Calculated properties

We ran HSE06 on S on O's site in beta-Li3PO4 (Pmn21) (site 4b at 0.21 0.69 0.4) and found that its (+/0) CTL above the VBM is 1.24 eV, its (+/0) CTL below the CBM is 6.77 eV, its (0/2−) CTL above the VBM is 7.67 eV and its (0/2−) CTL below the CBM is 0.34 eV. When a S vacancy adjacent to a substitutional C impurity at the S site (V_S–C_S) in 2H-moly disulfide (No. 194) is calculated with r²SCAN, the (0/−) CTL above the VBM is 0.63 eV and the (−/2−) CTL above the VBM is 1.11 eV. When O vacancy in SrY2O4 (Fd-3m) is calculated with DD-RSH-CAM (remark: further charges may be stable), the (2+/+) CTL above the VBM is 3.71 eV, the (2+/+) CTL below the CBM is 3.13 eV, the (+/0) CTL above the VBM is 5.03 eV and the (+/0) CTL below the CBM is 1.81 eV. We ran HSE06 on As on Al's site in Al5As3S3 (Pmm2) (site 1a at 0 0 0) (remark: further charges may be stable) and found that its (2+/+) CTL above the VBM is 0.57 eV, its (2+/+) CTL below the CBM is 1.74 eV, its (+/0) CTL above the VBM is 1.10 eV and its (+/0) CTL below the CBM is 1.21 eV. When a substitutional Zr impurity at the Y site (Zr_Y) in orthorhombic AgYBaSe3 (No. 63) is calculated with HSE06 (remark: further charges may be stable), the (+/0) CTL above the VBM is 1.53 eV and the (+/0) CTL below the CBM is 0.55 eV. We ran r2SCAN+rVV10 with HSE06 band edges on a substitutional N impurity at the Se site (N_Se) in monoclinic SnMg4Se6 (No. 9) (at (0.34, 0.22, 0.54), Wyckoff 4a) and found that its (+/0) CTL above the VBM is 0.74 eV, its (+/0) CTL below the CBM is 1.94 eV, its (0/−) CTL above the VBM is 0.87 eV and its (0/−) CTL below the CBM is 1.81 eV. When a substitutional Ni impurity at the Mg site (Ni_Mg) in monoclinic MgBi2O4 (No. 12) is calculated with HSE06, the (2+/+) CTL above the VBM is 0.38 eV, the (2+/+) CTL below the CBM is 2.84 eV, the (+/0) CTL above the VBM is 0.73 eV and the (+/0) CTL below the CBM is 2.50 eV. We ran r²SCAN on an Ag interstitial (Ag_i) in Hf33.33O66.67 glass (site-averaged) (remark: the same calculation in HSE06 failed its lab check; a learned potential made the glass) and found that its (2+/+) CTL above the VBM is 0.25 eV, its (+/0) CTL above the VBM is 3.63 eV, its (0/−) CTL above the VBM is 3.19 eV and its (+/−) CTL above the VBM is 3.41 eV. We ran HSE06 on an As vacancy (V_As) in cubic ordered GaSb0.75As0.25 (No. 215) (remark: further charges may be stable) and found that its (+/−) CTL above the VBM is 0.42 eV and its (+/−) CTL below the CBM is 0.05 eV. We ran HSE06 on a Cs vacancy (V_Cs) in tetragonal HgLiCsTe2 (No. 119) and found that its (0/−) CTL above the VBM is 0.04 eV and its (0/−) CTL below the CBM is 1.46 eV. When a substitutional Fe impurity at the Sb site (Fe_Sb) in monoclinic Sb2Se3 (diantimony triselenide) (No. 12) (Wyckoff position 4i (0.3, 0, 0.86)) is calculated with r2SCAN+rVV10 with HSE06 band edges, the (0/−) CTL above the VBM is 0.50 eV and the (0/−) CTL below the CBM is 0.33 eV. We ran r2SCAN with HSE06 band edges on Mg on Ga's site in inverse spinel MgGa2O4 (Imma) (site 4a at 0 0 0) (remark: further charges may be stable) and found that its (0/−) CTL above the VBM is 1.39 eV and its (0/−) CTL below the CBM is 3.16 eV.